Task: estimate the PBEsol result for B2 TiRu.
Answer: unit-cell volume 28.28 Å³ and number of formula units Z 1

Q: What does EAM (force field) give for Fe2Pd3Ni (C2/m)?
A: The unit-cell volume (Z = 2) is 159.4 Å³.

Q: What does HSE06 give for RbLi₃Lu₂O₅ (Cmcm, orthorhombic)?
A: The unit-cell volume (44 atoms) is 558.4 Å³.

Q: What does PET-MAD-S 1.6+D3(BJ) (machine-learned potential) give for Rb2Na2TiSe4 (C222)?
A: The unit-cell volume is 583.8 Å³ and the number of atoms in the cell is 18.

Q: What does PBE give for GeSiN₂O (Cc, monoclinic)?
A: The unit-cell volume is 263.4 Å³ and the number of formula units Z is 4.

Q: What does optB86b-vdW give for CoTlSi (P21/m) (remark: doubtful: it relaxed to a cell whose proportions differ from the given one's by over 8%)?
A: The unit-cell volume (Z = 2) is 101.7 Å³.

Task: estimate the PBEsol result for ZnHfN₂ (I4̄2d, tetragonal).
Answer: unit-cell volume (Z = 4) 212.1 Å³ and volume per atom 13.25 Å³

Q: What does HSE06+D3 give for magnesium tellurite (MgTeO₃) (R3̄, rhombohedral)?
A: The unit-cell volume (hexagonal axes) is 424.5 Å³ and the number of atoms in the cell is 30.

Q: What does PBEsol give for CoPtAl₂ (P2₁, monoclinic)?
A: The unit-cell volume is 105.8 Å³ and the number of formula units Z is 2.

Task: estimate the PET-OMat-S (machine-learned potential) result for zinc-blende SnC (F-43m).
Answer: unit-cell volume (Z = 4) 131.2 Å³

Q: What does rVV10 give for C₂N₂S₂Se (Pnma, orthorhombic)?
A: The unit-cell volume is 536.0 Å³ and the number of atoms in the cell is 28.

Q: What does PBEsol give for In₂GaAlN₄ (P4̄m2, tetragonal)?
A: The unit-cell volume is 104.0 Å³ and the number of atoms in the cell is 8.